{"compound": "BaY3(BO3)4", "space_group": "R32", "method": "r2SCAN", "phonon entropy S_ph(50 K) [J/(mol K)]": 36, "phonon entropy S_ph(100 K) [J/(mol K)]": 118, "phonon entropy S_ph(200 K) [J/(mol K)]": 270, "phonon entropy S_ph(298 K) [J/(mol K)]": 394, "phonon entropy S_ph(600 K) [J/(mol K)]": 666, "phonon entropy S_ph(1000 K) [J/(mol K)]": 898}
{"compound": "α-vanadium(V) oxide (V2O5)", "method": "r²SCAN+rVV10", "phonon entropy S_ph(50 K) [J/(mol K)]": 7.7, "phonon entropy S_ph(100 K) [J/(mol K)]": 30.1, "phonon entropy S_ph(200 K) [J/(mol K)]": 80.5, "phonon entropy S_ph(298 K) [J/(mol K)]": 124.6, "phonon entropy S_ph(600 K) [J/(mol K)]": 223.3, "phonon entropy S_ph(1000 K) [J/(mol K)]": 306.6, "experiment": "standard entropy = 131 J/(mol K) (orthorhombic, 298 K)"}
{"compound": "ScSnNbO6", "space_group": "P42nm, tetragonal", "method": "r2SCAN", "phonon entropy S_ph(50 K) [J/(mol K)]": 7.2, "phonon entropy S_ph(100 K) [J/(mol K)]": 32.4, "phonon entropy S_ph(200 K) [J/(mol K)]": 98.1, "phonon entropy S_ph(298 K) [J/(mol K)]": 158.4, "phonon entropy S_ph(600 K) [J/(mol K)]": 292.5, "phonon entropy S_ph(1000 K) [J/(mol K)]": 401.4}
{"compound": "YAgTe2", "space_group": "P3m1", "method": "r²SCAN+rVV10", "phonon entropy S_ph(50 K) [J/(mol K)]": 37.6, "phonon entropy S_ph(100 K) [J/(mol K)]": 85.2, "phonon entropy S_ph(200 K) [J/(mol K)]": 147.2, "phonon entropy S_ph(298 K) [J/(mol K)]": 185.6, "phonon entropy S_ph(600 K) [J/(mol K)]": 254.8, "phonon entropy S_ph(1000 K) [J/(mol K)]": 305.6}